First-principles data

crystal & symmetry & theory & result \\
\hline
Al$_3$Ga$_8$Ca$_3$ & Immm & r²SCAN & states at the Fermi level per eV per atom of its element (Ca 3d) 0.28; states at the Fermi level per eV per atom of its element (Ga 4s) 0.059; states at the Fermi level per eV per atom of its element (Ga 4p) 0.24; states at the Fermi level per eV per atom of its element (Al 3p) 0.20 \\
W2RhB2 & Immm & r²SCAN & states at the Fermi level per eV per atom of its element (W 5d) 0.47; states at the Fermi level per eV per atom of its element (Rh 4d) 0.49; states at the Fermi level per eV per atom of its element (B 2p) 0.072 \\
Pt$_3$FeZr$_2$Si$_4$ & P-4m2 & r²SCAN & states at the Fermi level per eV per atom of its element (Zr 4d) 0.35; states at the Fermi level per eV per atom of its element (Fe 3d) 0.36; states at the Fermi level per eV per atom of its element (Pt 5d) 0.075; states at the Fermi level per eV per atom of its element (Si 3p) 0.12 \\
IrGe$_2$ & C2/m & r²SCAN & states at the Fermi level per eV per atom of its element (Ir 5d) 0.40; states at the Fermi level per eV per atom of its element (Ge 4s) 0.042; states at the Fermi level per eV per atom of its element (Ge 4p) 0.22 \\
MoNb$_5$Ta$_4$ & P4/mmm & r²SCAN & states at the Fermi level per eV per atom of its element (Ta 5d) 1.10; states at the Fermi level per eV per atom of its element (Nb 4d) 1.05; states at the Fermi level per eV per atom of its element (Mo 4d) 0.72 \\
Ru$_2$ScSi$_2$ & I4/mmm & r²SCAN & states at the Fermi level per eV per atom of its element (Sc 3d) 0.77; states at the Fermi level per eV per atom of its element (Ru 4d) 0.50; states at the Fermi level per eV per atom of its element (Si 3p) 0.17 \\
CaSc3Se4 & Cmmm & r²SCAN & states at the Fermi level per eV per atom of its element (Ca 3d) 0.27; states at the Fermi level per eV per atom of its element (Sc 3d) 1.30; states at the Fermi level per eV per atom of its element (Se 4p) 0.062 \\
fluorite-type PuH$_2$ & - & r²SCAN & states at the Fermi level per eV per atom of its element (Pu 6d) 0.025; states at the Fermi level per eV per atom of its element (Pu 5f) 0.023; states at the Fermi level per eV per atom of its element (H 1s) 0.00 \\
AuRh$_6$Hf$_5$ & Immm & r²SCAN & states at the Fermi level per eV per atom of its element (Hf 5d) 0.49; states at the Fermi level per eV per atom of its element (Rh 4d) 0.36; states at the Fermi level per eV per atom of its element (Au 5d) 0.087 \\
Ni$_2$Sc$_3$ & R-3 & r²SCAN & states at the Fermi level per eV per atom of its element (Sc 3d) 1.31; states at the Fermi level per eV per atom of its element (Ni 3d) 0.38 \\
Mn$_2$WV & P4/mmm & r²SCAN & states at the Fermi level per eV per atom of its element (V 3d) 0.44; states at the Fermi level per eV per atom of its element (W 5d) 1.00; states at the Fermi level per eV per atom of its element (Mn 3d) 0.61 \\
Cu5AlP & P4/mmm & r²SCAN & states at the Fermi level per eV per atom of its element (Cu 3d) 0.12; states at the Fermi level per eV per atom of its element (Al 3p) 0.44; states at the Fermi level per eV per atom of its element (P 3p) 0.46 \\
SnBa$_4$SbO & Cmcm & r2SCAN+rVV10 & states at the Fermi level per eV per atom of its element (Ba 5d) 0.21; states at the Fermi level per eV per atom of its element (Sn 5s) 0.014; states at the Fermi level per eV per atom of its element (Sn 5p) 1.80; states at the Fermi level per eV per atom of its element (Sb 5s) 0.002; states at the Fermi level per eV per atom of its element (Sb 5p) 0.17; states at the Fermi level per eV per atom of its element (O 2p) 0.014 \\
CuPd$_4$Y$_5$ & P4/mmm & r²SCAN & states at the Fermi level per eV per atom of its element (Y 4d) 0.72; states at the Fermi level per eV per atom of its element (Pd 4d) 0.19; states at the Fermi level per eV per atom of its element (Cu 3d) 0.11 \\
Pt$_2$BaSb$_2$ & C2/m & r²SCAN & states at the Fermi level per eV per atom of its element (Ba 5d) 0.42; states at the Fermi level per eV per atom of its element (Pt 5d) 0.37; states at the Fermi level per eV per atom of its element (Sb 5s) 0.062; states at the Fermi level per eV per atom of its element (Sb 5p) 0.48 \\
Ag$_2$CaGe & P4/nmm & r²SCAN & states at the Fermi level per eV per atom of its element (Ca 3d) 0.032; states at the Fermi level per eV per atom of its element (Ag 4d) 0.015; states at the Fermi level per eV per atom of its element (Ge 4s) 0.001; states at the Fermi level per eV per atom of its element (Ge 4p) 0.17 \\
Ni$_8$Y$_2$P & Amm2 & r²SCAN & states at the Fermi level per eV per atom of its element (Y 4d) 0.32; states at the Fermi level per eV per atom of its element (Ni 3d) 0.70; states at the Fermi level per eV per atom of its element (P 3p) 0.33 \\
Zr$_2$ScC$_2$ & Immm & r²SCAN & states at the Fermi level per eV per atom of its element (Sc 3d) 0.70; states at the Fermi level per eV per atom of its element (Zr 4d) 0.55; states at the Fermi level per eV per atom of its element (C 2p) 0.080 \\
AuPd$_4$Y & F-43m & r²SCAN & states at the Fermi level per eV per atom of its element (Y 4d) 0.37; states at the Fermi level per eV per atom of its element (Pd 4d) 0.51; states at the Fermi level per eV per atom of its element (Au 5d) 0.065 \\
Zn$_2$Au$_2$MgCa & P-3m1 & r²SCAN & states at the Fermi level per eV per atom of its element (Ca 3d) 0.42; states at the Fermi level per eV per atom of its element (Au 5d) 0.051; states at the Fermi level per eV per atom of its element (Zn 3d) 0.005 \\
Sn$_3$Au$_8$Sr$_2$Ba & C2/m & r²SCAN & states at the Fermi level per eV per atom of its element (Ba 5d) 0.44; states at the Fermi level per eV per atom of its element (Sr 4d) 0.38; states at the Fermi level per eV per atom of its element (Au 5d) 0.087; states at the Fermi level per eV per atom of its element (Sn 5s) 0.073; states at the Fermi level per eV per atom of its element (Sn 5p) 0.60 \\
Zn$_4$Ni$_9$Sr & I4/mcm & r²SCAN & states at the Fermi level per eV per atom of its element (Sr 4d) 0.24; states at the Fermi level per eV per atom of its element (Ni 3d) 0.95; states at the Fermi level per eV per atom of its element (Zn 3d) 0.013 \\
La$_3$N$_2$ & R-3m & r2SCAN+rVV10 & states at the Fermi level per eV per atom of its element (La 5d) 0.70; states at the Fermi level per eV per atom of its element (La 4f) 0.098; states at the Fermi level per eV per atom of its element (N 2p) 0.12 \\
Pt$_2$PdSr$_2$ & Immm & r²SCAN & states at the Fermi level per eV per atom of its element (Sr 4d) 0.22; states at the Fermi level per eV per atom of its element (Pd 4d) 0.46; states at the Fermi level per eV per atom of its element (Pt 5d) 0.34 \\
GdLa$_4$Se$_5$ & R-3m & r2SCAN+rVV10 & states at the Fermi level per eV per atom of its element (La 5d) 0.84; states at the Fermi level per eV per atom of its element (La 4f) 0.21; states at the Fermi level per eV per atom of its element (Gd 5d) 0.73; states at the Fermi level per eV per atom of its element (Gd 4f) 0.21; states at the Fermi level per eV per atom of its element (Se 4p) 0.064 \\
Ni$_4$La$_2$GeSi$_3$ & P-4m2 & r²SCAN & states at the Fermi level per eV per atom of its element (La 5d) 0.76; states at the Fermi level per eV per atom of its element (La 4f) 0.083; states at the Fermi level per eV per atom of its element (Ni 3d) 0.62; states at the Fermi level per eV per atom of its element (Ge 4s) 0.025; states at the Fermi level per eV per atom of its element (Ge 4p) 0.28; states at the Fermi level per eV per atom of its element (Si 3p) 0.47 \\
HfCuGa2 & P4/mmm & r²SCAN & states at the Fermi level per eV per atom of its element (Hf 5d) 0.63; states at the Fermi level per eV per atom of its element (Cu 3d) 0.12; states at the Fermi level per eV per atom of its element (Ga 4s) 0.015; states at the Fermi level per eV per atom of its element (Ga 4p) 0.15 \\
Al$_8$Mn$_4$Gd & I4/mmm & r²SCAN & states at the Fermi level per eV per atom of its element (Gd 5d) 0.40; states at the Fermi level per eV per atom of its element (Gd 4f) 0.023; states at the Fermi level per eV per atom of its element (Mn 3d) 0.83; states at the Fermi level per eV per atom of its element (Al 3p) 0.19 \\
Al$_2$Ag$_5$ & C2/m & r²SCAN & states at the Fermi level per eV per atom of its element (Ag 4d) 0.050; states at the Fermi level per eV per atom of its element (Al 3p) 0.43 \\
ZnPt$_6$Mg$_5$ & Cmmm & r²SCAN & states at the Fermi level per eV per atom of its element (Pt 5d) 0.12; states at the Fermi level per eV per atom of its element (Zn 3d) 0.007 \\
Ga$_2$Au$_2$Y & P4/nmm & r²SCAN & states at the Fermi level per eV per atom of its element (Y 4d) 0.79; states at the Fermi level per eV per atom of its element (Au 5d) 0.11; states at the Fermi level per eV per atom of its element (Ga 4s) 0.046; states at the Fermi level per eV per atom of its element (Ga 4p) 0.38 \\
Pt$_3$Ir & P4/nmm & r²SCAN & states at the Fermi level per eV per atom of its element (Ir 5d) 1.17; states at the Fermi level per eV per atom of its element (Pt 5d) 1.45 \\